Computed values

Within DFT (r2SCAN), orthorhombic Ba2PdSn3 [Fmmm, orthorhombic] is found to have a conventional cell volume of 1594 Å³ and a number of formula units Z of 8.

SnSiGeN4 [Pm] was studied in r2SCAN+SOC, where its unit cell volume (Z = 2) equals 180.5 Å³.

orthorhombic CuPtSbS2 [Cmc21, orthorhombic] was studied in DFT (r2SCAN), where its conventional cell volume (20 atoms) equals 382.6 Å³.

Within DFT (PBE), cubic IrSi [P213, cubic] is found to have a conventional cell volume of 108.5 Å³ and a number of atoms in the cell of 8.